DFT results

Formula & Symmetry & Theory & Sommerfeld coefficient [mJ/(mol K²)] \\
\hline
CoPdPt2N & P4/mmm & PBEsol+DMFT & 35.915 \\